Computed values

| Formula | Space group | System | Theory | Remark | Result |
|---|---|---|---|---|---|
| tetragonal AcSF | P4/nmm | substitutional N on the S site (N_S) | r2SCAN with HSE06 band edges | further charges may be stable | zero phonon line (hole capture at charge -1) 1.60 eV; relaxation energy (hole capture at charge -1) 0.94 eV; mean phonon energy (hole capture at charge -1) 23 meV; lower bound on the Huang Rhys factor (hole capture at charge -1) 40.7; classical barrier to nonradiative capture (hole capture at charge -1) 0.12 eV; emission peak if radiative (hole capture at charge -1) 0.66 eV |
| monoclinic ordered ZnSiAs1.5P0.5 | C2 | P vacancy defect (Vac_P) | r2SCAN with HSE06 band edges | further charges may be stable | zero phonon line (electron capture at charge +1) 1.00 eV; relaxation energy (electron capture at charge +1) 0.17 eV; mean phonon energy (electron capture at charge +1) 28 meV; lower bound on the Huang Rhys factor (electron capture at charge +1) 6.3; classical barrier to nonradiative capture (electron capture at charge +1) 0.97 eV; emission peak if radiative (electron capture at charge +1) 0.82 eV |
| YSnF7 | P21/c | Mg on Y's site | r2SCAN with HSE06 band edges | further charges may be stable | zero phonon line (electron capture at charge 0) 4.27 eV; relaxation energy (electron capture at charge 0) 2.39 eV; mean phonon energy (electron capture at charge 0) 42 meV; lower bound on the Huang Rhys factor (electron capture at charge 0) 56.6; classical barrier to nonradiative capture (electron capture at charge 0) 0.37 eV; emission peak if radiative (electron capture at charge 0) 1.87 eV |
| corundum (Al2O3) | - | substitutional Mg on the Al site (Mg_Al) | r2SCAN with HSE06 band edges | further charges may be stable | zero phonon line (electron capture at charge 0) 6.49 eV; relaxation energy (electron capture at charge 0) 1.40 eV; mean phonon energy (electron capture at charge 0) 76 meV; lower bound on the Huang Rhys factor (electron capture at charge 0) 18.4; classical barrier to nonradiative capture (electron capture at charge 0) 4.62 eV; emission peak if radiative (electron capture at charge 0) 5.09 eV |
| orthorhombic LaAlO3 | Cmcm | Al self-interstitial (Al_i) | r2SCAN with HSE06 band edges | further charges may be stable | zero phonon line (hole capture at charge +1) 4.22 eV; relaxation energy (hole capture at charge +1) 1.33 eV; mean phonon energy (hole capture at charge +1) 64 meV; lower bound on the Huang Rhys factor (hole capture at charge +1) 20.7; classical barrier to nonradiative capture (hole capture at charge +1) 1.57 eV; emission peak if radiative (hole capture at charge +1) 2.89 eV |
| monoclinic ZnAu2F8 | P2_1/c | Au self-interstitial (Au_i) | r2SCAN with HSE06 band edges | - | zero phonon line (hole capture at charge 0) 2.72 eV; relaxation energy (hole capture at charge 0) 0.51 eV; mean phonon energy (hole capture at charge 0) 58 meV; lower bound on the Huang Rhys factor (hole capture at charge 0) 8.9; classical barrier to nonradiative capture (hole capture at charge 0) 2.39 eV; emission peak if radiative (hole capture at charge 0) 2.21 eV |
| B-Ta2O5 | C2/c | substitutional Sb on the Ta site (Sb_Ta) | r2SCAN with HSE06 band edges | - | zero phonon line (hole capture at charge -2) 3.42 eV; relaxation energy (hole capture at charge -2) 1.01 eV; mean phonon energy (hole capture at charge -2) 72 meV; lower bound on the Huang Rhys factor (hole capture at charge -2) 13.9; classical barrier to nonradiative capture (hole capture at charge -2) 1.45 eV; emission peak if radiative (hole capture at charge -2) 2.41 eV |
| rhombohedral Li2ScIO6 | R3 | substitutional N on the O site (N_O), site 9b, x/a = 0.01, y/b = 0.38, z/c = 0.45 | r2SCAN with HSE06 band edges | - | zero phonon line (hole capture at charge -1) 2.77 eV; relaxation energy (hole capture at charge -1) 1.19 eV; mean phonon energy (hole capture at charge -1) 63 meV; lower bound on the Huang Rhys factor (hole capture at charge -1) 18.9; classical barrier to nonradiative capture (hole capture at charge -1) 0.52 eV; emission peak if radiative (hole capture at charge -1) 1.58 eV |
| orthorhombic Al4CO4 | Cmc2_1 | C-on-Al antisite (C_Al), site 8b, x/a = 0.23, y/b = 0.34, z/c = 0.79 | r2SCAN with HSE06 band edges | - | zero phonon line (hole capture at charge 0) 2.79 eV; relaxation energy (hole capture at charge 0) 0.29 eV; emission peak if radiative (hole capture at charge 0) 2.50 eV; emission width at 300 K (hole capture at charge 0) 0.29 eV |
| orthorhombic LiSi2N3 | Cmc2_1 | substitutional C on the N site (C_N), site 8b, x/a = 0.2, y/b = 0.36, z/c = 0.13 | r2SCAN with HSE06 band edges | - | zero phonon line (electron capture at charge 0) 4.40 eV; relaxation energy (electron capture at charge 0) 0.81 eV; mean phonon energy (electron capture at charge 0) 90 meV; lower bound on the Huang Rhys factor (electron capture at charge 0) 9.0; classical barrier to nonradiative capture (electron capture at charge 0) 4.01 eV; emission peak if radiative (electron capture at charge 0) 3.60 eV |
| cubic SrTiO3 | - | substitutional Nb on the Ti site (Nb_Ti) | DD-RSH-CAM | The perfect crystal gains by a distortion that a defect or a carrier set off in another calculation, so it is probably unstable at 0 K, and these numbers are for the undistorted form | zero phonon line (hole capture at charge 0) 4.07 eV; relaxation energy (hole capture at charge 0) 0.74 eV; mean phonon energy (hole capture at charge 0) 99 meV; lower bound on the Huang Rhys factor (hole capture at charge 0) 7.5; classical barrier to nonradiative capture (hole capture at charge 0) 3.73 eV; emission peak if radiative (hole capture at charge 0) 3.32 eV |
| wurtzite AlN | P63mc | Si on N's site | r2SCAN with HSE06 band edges | further charges may be stable | zero phonon line (hole capture at charge -1) 3.07 eV; relaxation energy (hole capture at charge -1) 0.67 eV; mean phonon energy (hole capture at charge -1) 78 meV; lower bound on the Huang Rhys factor (hole capture at charge -1) 8.6; classical barrier to nonradiative capture (hole capture at charge -1) 2.15 eV; emission peak if radiative (hole capture at charge -1) 2.40 eV |